Within GFN1-xTB (tight binding), Si (space group Ia-3) is found to have a unit cell volume (16 atoms) of 322.8 Å³. Ta2Se (space group P4/nmm) was studied in r²SCAN+rVV10, where its unit cell volume (Z = 2) equals 113.2 Å³ and its volume per atom equals 18.86 Å³. cubic perovskite CsPbBr3 was studied in DFT (r2SCAN), where its unit cell volume (Z = 1) equals 210.1 Å³. ZrCu2Ga (space group Fm-3m) was studied in r²SCAN+rVV10+SOC, where its unit cell volume equals 233.6 Å³ and its number of formula units Z equals 4. Within r²SCAN+rVV10, WMo2O7 (space group P-1) is found to have a unit cell volume of 450.4 Å³ and a number of atoms in the cell of 40. Within DFT (r2SCAN), Sc5Sb4Se (space group I4/m) is found to have a unit cell volume of 488.8 Å³ and a number of atoms in the cell of 20. HfZrSbAs (space group P-6m2) was studied in PET-OMat-S (machine-learned potential), where its unit cell volume (8 atoms) equals 178.2 Å³. Within DFT (PBEsol), Sn2Ge5Si (space group Ama2) is found to have a unit cell volume of 806.9 Å³, a number of formula units Z of 4 and a volume per atom of 25.22 Å³. Within DFT-LDA, LiNi4Sb (space group F-43m) is found to have a unit cell volume of 291.6 Å³, a number of formula units Z of 4 and a volume per atom of 12.15 Å³. Within rev-vdW-DF2, Zn2CrSe4 (space group P-42m) is found to have a unit cell volume of 179.5 Å³ and a number of formula units Z of 1. Within DFT (r2SCAN), MAX-phase Mn2GaC is found to have a unit cell volume of 90.32 Å³ and a number of formula units Z of 2. Ge2Ga2Te5 (space group P-3m1) was studied in rev-vdW-DF2, where its unit cell volume equals 244.4 Å³, its number of formula units Z equals 1 and its volume per atom equals 27.16 Å³. AgLiAl2Te4 (space group I-4) was studied in DFT (PBEsol), where its unit cell volume (16 atoms) equals 474.1 Å³ and its volume per atom equals 29.63 Å³. Within r²SCAN+SOC, Ta3Mo (space group I4/mmm) is found to have a unit cell volume of 277.1 Å³ and a number of atoms in the cell of 16. WAs2 (space group P6_222) was studied in DFT (r2SCAN), where its unit cell volume equals 145.8 Å³, its number of formula units Z equals 3 and its volume per atom equals 16.20 Å³. Within DFT (r2SCAN), HfV5 (space group P2/m) is found to have a unit cell volume of 88.42 Å³ and a number of formula units Z of 1.